Computed values

r2SCAN run on Sr3P14 [P2_1/c], evaluated at temperature T = 600 K finished: frequency at which the normalised accumulated lattice thermal conductivity reaches 50% = 34 cm^-1, frequency at which the normalised accumulated lattice thermal conductivity reaches 90% = 99 cm^-1